DFT (r2SCAN) run on ZrFeZn intermetallic [Imma] finished: convex hull distance ΔE_hull = 106 meV per atom, cohesive energy per atom = 4.12 eV per atom, density of states at the Fermi energy = 0.70 per eV per atom, band-structure Sommerfeld coefficient γ_band = 4.92 mJ/(mol K²), crystal density = 7.43 g/cm3
DFT (r2SCAN) run on palladium bismuth phosphide Pd6Bi2P [Fm-3m] finished: convex hull distance ΔE_hull = 64 meV per atom, cohesive energy per atom = 3.94 eV per atom, density of states at the Fermi energy = 0.26 per eV per atom, band-structure Sommerfeld coefficient γ_band = 5.49 mJ/(mol K²), crystal density = 11.29 g/cm3, formation energy E_f calculated with spin–orbit coupling (SOC) = -0.267 eV per atom
DFT (r2SCAN) run on VRhIrGa intermetallic [I-4m2] finished: convex hull distance ΔE_hull = 68 meV per atom, cohesive energy per atom = 5.62 eV per atom, density of states at the Fermi energy = 0.54 per eV per atom, band-structure Sommerfeld coefficient γ_band = 5.12 mJ/(mol K²), crystal density = 12.6 g/cm3, formation energy E_f calculated with spin–orbit coupling (SOC) = -0.591 eV per atom
r2SCAN+rVV10 run on Gd2AsBr2 [P-3m1] finished: convex hull distance ΔE_hull = 0.0 meV per atom, cohesive energy per atom = 4.85 eV per atom, density of states at the Fermi energy = 0.30 per eV per atom, band-structure Sommerfeld coefficient γ_band = 3.50 mJ/(mol K²), crystal density = 6.37 g/cm3